Calculated properties

- tetragonal Mn$_{2}$Co$_{3}$IrGa$_{2}$ in No. 115: r²SCAN mass per unit volume 10.5 g/cm^3
- amorphous Ga63Zn32Sn5 oxide: r²SCAN+rVV10 (remark: a learned potential made the glass) dens. 5.32 g/cm^3
- tetragonal TaCo$_{6}$Ni in No. 123: r²SCAN mass per unit volume 10.81 g/cm^3, formation energy with respect to competing phases 61 meV per atom, cohesion energy 5.16 eV/atom, D(E$_{F}$) 0.56 per eV per atom
- Ca28Ga11 in Imm2: r²SCAN mass per unit volume 2.62 g/cm^3
- Ga5AlPSb5 in P3m1: r²SCAN mass per unit volume 5.111 g/cm^3, mean NN distance 2.580 Å, lattice constant a 4.253 Å, lattice parameter c 21.06 Å, mean bond length between the Sb site and its 4 nearest neighbours 2.638 Å
- rhombohedral Sr$_{16}$Al$_{8}$Ta$_{3}$Nb$_{5}$O$_{48}$ in No. 166: HSE mass per unit volume 6.00 g/cm^3, formation energy with respect to competing phases 0 meV per atom
- amorphous SiTeSe (atomic ratio Si:Te:Se = 17:56:27): r²SCAN+rVV10 (remark: a learned potential made the glass) dens. 4.69 g/cm^3
- Rh2CoAl in Fm-3m: r²SCAN mass per unit volume 9.32 g/cm^3, formation energy with respect to competing phases 55 meV per atom, cohesion energy 5.34 eV/atom